At the r2SCAN+rVV10 level, SrLaAsS (R3m) shows a G-modulus of 37.7 GPa, an E-modulus of 93.2 GPa, a Poisson's ratio σ of 0.24, a crystallographic density Dx of 4.83 g/cc, a K of 58.9 GPa and a universal anisotropy of 0.46.
At the DD-RSH-CAM level, Sc2S2Se (Immm) (+4.5% shear strain between [001] and [100]) shows a computed energy band gap of 2.41 eV.